NbO<sub>6</sub>SbTi (No. 33) by r²SCAN → formation energy -2.58 eV/atom
Ge<sub>5</sub>Mn<sub>3</sub>Ni<sub>24</sub> (No. 123) by r²SCAN → formation energy -0.22 eV/atom
C<sub>5</sub>H<sub>10</sub>ErNO<sub>8</sub> (No. 4) by r2SCAN+rVV10 → formation energy -1.10 eV/atom
Ga<sub>2</sub>In<sub>2</sub>PSb<sub>3</sub> (No. 166) by optPBE-vdW → formation energy 0.02 eV/atom
Al<sub>4</sub>GaSb<sub>5</sub> (No. 82) by DFT-LDA → formation energy -0.13 eV/atom
Ba3Pt2Zn4 (C2/m) by r²SCAN → formation energy -0.54 eV/atom
Pd<sub>12</sub>SbSn<sub>3</sub> (No. 42) by SOGGA (remark: doubtful: it includes the strain energy of another functional's geometry) → formation energy -0.53 eV/atom
SiSnZr<sub>3</sub> (No. 65) by N12 → formation energy -0.88 eV/atom
CuHgRbSe<sub>2</sub> (No. 13) by r2SCAN+rVV10 → formation energy -0.58 eV/atom
GdP<sub>2</sub>RbSe<sub>6</sub> (No. 4) by r2SCAN+rVV10 → formation energy -0.95 eV/atom
PdRu<sub>5</sub>Ta<sub>6</sub> (No. 71) by r²SCAN → formation energy -0.32 eV/atom
BiGaInN (No. 6) by PET-OMat-S (machine-learned potential) → formation energy 0.07 eV/atom
AlGd<sub>2</sub>Ni<sub>2</sub> (No. 71) by r²SCAN → formation energy -0.46 eV/atom
BaAg3Ga (I4mm) by r²SCAN → formation energy -0.24 eV/atom
Cd<sub>4</sub>SeSn<sub>2</sub>Te<sub>5</sub> (No. 156) by r²SCAN → formation energy -0.39 eV/atom
Ba<sub>3</sub>CdRh<sub>6</sub>Zn<sub>2</sub> (No. 12) by MS-PBEl (remark: doubtful: it includes the strain energy of another functional's geometry) → formation energy -0.22 eV/atom
C9H4N3OSTl (P21/c) by r2SCAN+rVV10 → formation energy 0.09 eV/atom
Ti<sub>5</sub>WZn<sub>2</sub> (No. 139) by GGA-PBEsol → formation energy -0.11 eV/atom
FeMnZr<sub>2</sub> (No. 225) by r²SCAN → formation energy -0.01 eV/atom
Y2Sc2CAs2 (I4/mmm) by SCAN (remark: doubtful: it includes the strain energy of another functional's geometry) → formation energy -1.20 eV/atom
Li2ZnSc2Se4S (Cm) by GGA-PBEsol → formation energy -1.26 eV/atom
Ga<sub>3</sub>Rh<sub>4</sub>Zr (No. 166) by BEEF-vdW (remark: doubtful: it includes the strain energy of another functional's geometry) → formation energy -0.75 eV/atom
CaCeAg2Br8 (P2/m) by r2SCAN+rVV10 → formation energy -1.42 eV/atom
N<sub>3</sub>NbRuTa (No. 38) by HSE (remark: doubtful: it includes the strain energy of another functional's geometry) → formation energy -0.59 eV/atom